Calculated properties

AuCuF6 [R-3, No. 148] / SevenNet-l3i5 (machine-learned potential) / unit cell volume (hexagonal axes, Z = 3) 330.1 Å³
ScRh3 [P63/mmc, No. 194] / PBEsol / unit-cell volume 116.6 Å³ / number of formula units Z 2
Tl2CuSnS4 [I-4, No. 82] / r2SCAN+rVV10 / unit cell volume (Z = 2) 393.3 Å³
SnS2 [R-3m, No. 166] / rev-vdW-DF2 / conventional cell volume (hexagonal axes) 210.5 Å³ / number of atoms in the cell 9
SrMg2As2 [P-3m1, No. 164] / r2SCAN / unit cell volume 125.2 Å³ / number of formula units Z 1
RbAu [Pm-3m] / RPBE / unit cell volume 85.12 Å³ / number of formula units Z 1 / volume per atom 42.56 Å³
MgCrVO4 [Imma, No. 74] / HSE06 / cell volume (Z = 4) 292.9 Å³
K2WO2(P2O7) [C2/c, No. 15] / r2SCAN / unit cell volume 1702 Å³ / number of atoms in the cell 112
BaSrCu4O4 [I-4m2] / r2SCAN+U / cell volume V (20 atoms) 310.8 Å³ / volume per atom 15.54 Å³
Ag3TaS3Te [R3m] / MACE-MPA-0 (machine-learned potential) / cell volume V (hexagonal axes, Z = 3) 733.3 Å³ / volume per atom 30.55 Å³
BaMgC2O6 [R-3m, No. 166] / r2SCAN / unit cell volume (hexagonal axes) 362.7 Å³ / number of atoms in the cell 30
Ca3PtTl [Pmc21] / r2SCAN / conventional cell volume (10 atoms) 280.0 Å³